At the r2SCAN+rVV10 level, BaZnS2 (space group Pnma) shows an electron density of states mass of 0.48 m_e, an effective density of conduction states at 300 K of 8.5e+18 per cm³, a distance to the next conduction band of 0.38 eV, a hole mass of 0.72 m_e, a hole density of states mass of 1.3 m_e and an effective density of valence states at 300 K of 3.8e+19 per cm³.